First-principles data

According to HSE06 hybrid DFT, Ba-site La in orthorhombic BaCuSeTe2Y (space group Cmcm) has a (+/0) charge transition level above the VBM of 1.24 eV and a (+/0) charge transition level below the CBM of 0.03 eV. According to r²SCAN+U and HSE06, YMnFeO5 (space group Pbam) has a frequency of the highest polar LO mode of 780 cm^-1. At the r2SCAN meta-GGA level, tetragonal AlAsB2P2 (space group I-4m2) shows a directionally averaged hole effective mass (harmonic mean) of 0.286 m_e. According to vdW-DF-C09, tetragonal ordered Sr0.5Ca0.5O (space group I41/amd) has a softest optical mode frequency at q = 0 (negative if unstable) of 145.5 cm^-1. According to Boltzmann equation in PET-OMat, on a structure that the potential relaxed and DFT didn't, monoclinic samarium disulfide (space group P21/c) (temperature: 300) has a directionally averaged lattice contribution to the thermal conductivity at 300 K (MLFF + BTE) of 2.69 W/(m K), a κph at 300 K along the most thermally conductive direction, from the BTE using a machine learning potential (MLP) of 2.95 W/(m K), a lowest principal lattice thermal conductivity (LTC) at 300 K from a phonon BTE calculation with a machine learning potential (MLP) of 2.34 W/(m K), a lattice thermal conductivity anisotropy ratio κ_max/κ_min at 300 K (BTE, machine-learned potential) of 1.26, a Tr(κL)/3 of the isotope-pure crystal at 300 K from the phonon Boltzmann equation with an ML interatomic potential of 2.73 W/(m K) and a MLIP-BTE average phonon linewidth normalized by frequency at 300 K of 1.98 %. At the r2SCAN meta-GGA level, rhombohedral BaMg2Zn9 (space group R-3m) shows a stiffness coefficient c11 of 108 GPa, a stiffness coefficient c12 of 47.6 GPa, a stiffness coefficient c13 of 33.2 GPa, a stiffness coefficient c33 of 143 GPa, a stiffness coefficient c44 of 33.8 GPa and a stiffness coefficient c14 of 7.5 GPa. According to r²SCAN+SOC, tetragonal GaLiS4Sn (space group I-4) has an enthalpy of formation of -0.9 eV atom⁻¹. At the r2SCAN meta-GGA level, tetragonal AgAl2CuS4 (space group I-42m) (remark: without LO-TO splitting) shows a highest-frequency Γ mode without LO–TO splitting of 453 cm^-1. According to r²SCAN+rVV10, monoclinic Ca2Co (space group C2/m) has an electron population outside the atomic regions per formula unit of 0.04. According to r2SCAN meta-GGA, NaCuP2O7 (space group Cc) has an E_hull of 55 meV/atom, a cohesive energy of the solid of 4.82 eV atom⁻¹ and a calculated density of 2.93 g cm⁻³. According to r²SCAN+U+rVV10, monoclinic F2FeN (100) (space group C2/m) (N-terminated, with N beneath and, on the other side, terminated by 2 F, with 2 Fe beneath) has a mean surface excess energy per unit area of 0.067 J/m^2, an E_cleav of 8.3 meV Å⁻² and an isotropic part of the mean tensile surface stress of 0.0 N/m. According to HSE06 + spin-orbit coupling, electrons in double perovskite LiBa2ReO6 (space group Fm-3m) has a thermopower at 300 K for a doping level of 1e+18 cm⁻³ of -603 μV K⁻¹, a thermopower at 300 K for a doping level of 1e+19 cm⁻³ of -406 μV K⁻¹, a thermopower at 300 K for a doping level of 1e+20 cm⁻³ of -215 μV K⁻¹ and a thermopower at 300 K for a doping level of 1e+21 cm⁻³ of -71 μV K⁻¹. According to DFT (PBEsol), tetragonal Al4CuPt2 (space group P4/mmm) has an elastic stiffness constant C33 of 192.7 GPa, an elastic stiffness constant C44 of 78.34 GPa, a νH of 0.350, a polycrystalline P-wave velocity of 5.048 km/s, a polycrystalline transverse sound velocity of 2.423 km/s and a ΘD (elastic) of 328.1 K. At the DFT (PBEsol) level, tetragonal BCaIr2P (space group I4mm) shows a softest optical mode frequency at q = 0 (negative if unstable) of 115.4 cm^-1, a basal-plane ρe-ph at 300 K of 30.06 μΩ cm, a c-axis ρe-ph at 300 K of 28.13 μΩ cm, an e-ph coupling constant of 0.495 and a mean free path of electrons at 300 K of 6.181 nm. At the r2SCAN meta-GGA level, tetragonal Ni6SeSnTe (space group I4mm) shows an enthalpy of formation of -0.2 eV atom⁻¹. According to r2SCAN meta-GGA, rhombohedral AgGa2RhSc4 (space group R-3m) has a resistivity × MFP, worst axis of 17.6 ×10⁻¹⁶ Ω m². According to r2SCAN meta-GGA, Zr3Ru2Pd (space group P4/mmm) has an enthalpy of formation of -0.7 eV atom⁻¹. According to r2SCAN meta-GGA, rhombohedral Ag8Ca3Mg (space group R3m) has an ε1 at 633 nm of -13 and an imaginary part of the dielectric constant at a wavelength of 633 nm of 5.2. At the r²SCAN + spin-orbit coupling level, orthorhombic AsAuS (space group Pca21) (remark: The undoped crystal's own electrons and holes change the coefficient by 10 μV/K or more up to 10¹⁸ per cm³ at 600 K and up to 10¹⁹ at 900 K, and the second set's often at heavier doping and lower temperature too. Those values hang on the gap, and on giving electrons and holes the same relaxation time. r2SCAN usually makes a gap too narrow. HSE06 gives these bands a gap of 0.84 eV) shows an undoped electrical conductivity over relaxation time along the a axis at 300 K of 0.00012 ×10¹⁸ per Ω m s, an undoped electrical conductivity over relaxation time along the a axis at 600 K of 0.056 ×10¹⁸ per Ω m s, an undoped electrical conductivity over relaxation time along the a axis at 900 K of 0.56 ×10¹⁸ per Ω m s, an intrinsic b-axis conductivity normalised by the relaxation time τ at 300 K of 7.6e-05 ×10¹⁸ per Ω m s, an intrinsic b-axis conductivity normalised by the relaxation time τ at 600 K of 0.039 ×10¹⁸ per Ω m s and an intrinsic b-axis conductivity normalised by the relaxation time τ at 900 K of 0.41 ×10¹⁸ per Ω m s. According to r2SCAN meta-GGA, Ni3Ge2 (space group Pnma) has a volume-normalized absorption cross section of a small nanosphere in water (400–700 nm) of 21 μm²/μm³ and a volume-normalized absorption cross section of a small nanosphere in water (700–1350 nm) of 4.7 μm²/μm³. At the r²SCAN+U level, monoclinic CaHO12P3V2 (space group P21/c) shows an O 2p PDOS per atom integrated over occupied states of 5.1 and an O 2p-band center vs. VBM (occupied states) of -4.53 eV. At the r²SCAN+rVV10 level, C10H13NO4 (space group P-1) shows a VB1–VB2 splitting of 0.07 eV. At the r²SCAN+U level, Sr5Mn5O13 (space group P4/m) shows a theoretical bandgap of 1.1 eV. According to r2SCAN meta-GGA, LiBaScSe3 (space group Cmcm) has an enthalpy of formation of -2.0 eV atom⁻¹. At the r2SCAN meta-GGA level, monoclinic AsCl2Pr3S5 (space group Cc) (temperature: 600 K) shows a force from third-order IFCs as % of that from second-order IFCs at classical thermal displacements of 25, a percentage share of four-phonon interactions in the scattering of heat-conducting phonons of 23 and a percent of lattice heat conduction due to interband phonon tunneling of 41. According to r2SCAN meta-GGA, the (31-42) surface of Ba3In(BO3)3 (space group R-3) (ending in Ba (out of Ba3B3O3) over O, half a plane of O, half a plane of O, Ba2B3O3 (out of Ba3B3O3) and 3 O, from the bulk band edges) has a surface electron affinity of 0.9 eV. At the r2SCAN meta-GGA level, tetragonal CuPt14Ta (space group P4/mmm) shows a resistivity × MFP, worst axis of 9.95 ×10⁻¹⁶ Ω m². At the r2SCAN meta-GGA level, V3W2Mo3 (space group Immm) shows a width of the photon-energy range with hyperbolic dispersion of 0.00 eV and an average interband contribution to Im(ε) in the 800–2500 nm range of 48. At the r²SCAN with HSE06 band edges level, an OsY gate electrode on a-HfO2 (remark: a learned potential made the glass; doubtful) shows a ΦBp of 4.467 eV. At the r²SCAN+rVV10 level, trigonal BaPo3Sr2 (space group P-3m1) shows a mean atoms-in-molecules (AIM) basin volume for Ba of 29.9 Å3, a mean atoms-in-molecules (AIM) basin volume for Sr of 21.6 Å3 and a mean atoms-in-molecules (AIM) basin volume for Po of 58.6 Å3. At the r²SCAN+rVV10 level, trigonal SiO2 (10-10) with a cubic BeSe (110) overlayer shows a minimum interfacial distance of 1.46 angstrom. According to r²SCAN+rVV10, hexagonal Ru (10-10) with a tetragonal BaNb4O6 (001) overlayer has a separation work of 2.78 J/m^2, a minimum interfacial distance of 2.18 angstrom and a contact potential Vc of -1.77 eV.